DFT results

We ran DFT-r2SCAN on monoclinic Ca3N6Pu2Th (space group C2/m) and found that its effective density of valence states at 300 K is 6.2e+19 per cm³, its distance to the next valence band of its spin is 0.21 eV and its distance to the valence top of the other spin is 1.00 eV.
We ran r2SCAN with HSE06 band edges on an oxygen self-interstitial in minrecordite C2CaO6Zn and found that its unpaired electrons (charge +1) is 1, its unpaired electrons (charge 0) is 0.00, its unpaired electrons (charge -1) is 1 and its unpaired electrons (charge -2) is 0.00.
When orthorhombic GaIrMn (space group Pnma) is calculated with DFT-r2SCAN, the energy of formation is -0.5 eV/atom.
When monoclinic HfO8P2Sr (space group C2/m) is calculated with DFT-r2SCAN, the energy above hull is 9 meV/atom, the cohesive energy is 6.22 eV/atom, the density is 4.55 g/cm³ and the formation energy with spin-orbit coupling is -3.078 eV/atom.
When monoclinic C17H14FNO3 (space group P2_1) is calculated with r2SCAN+rVV10 shifted to the HSE06 gap, the refractive index at long wavelengths is 1.71, the electronic permittivity is 2.92, the refractive index at 589 nm is 1.75, the birefringence at long wavelengths is 0.142, the birefringence at 589 nm is 0.155 and the Abbe number is 28.
We ran r2SCAN+D3(BJ)-ATM on tetragonal Cu2LaLuO2S2 (space group P4mm) and found that its lowest optical phonon at the zone centre (negative if imaginary) is 50.01 cm⁻¹, its mean electronic relative permittivity is 6.785 and its long-wavelength refractive index (mean over directions) is 2.605.
We ran DFT-r2SCAN on orthorhombic AgSi3Sr2 (space group Fmmm) and found that its field gradient Vzz (Ag) is 15.8 ×10²¹ V/m² and its field gradient's asymmetry (Ag) is 0.05.
When holes in CuPt-ordered InGaP2 (space group R3m) is calculated with HSE06+SOC, the highest power factor over relaxation time (with a coefficient of at least 100 microvolt per K, 300 K) is 8.8 ×10¹⁰ W/(m K² s) and the highest power factor over relaxation time (with a coefficient of at least 100 microvolt per K, 600 K) is 31 ×10¹⁰ W/(m K² s).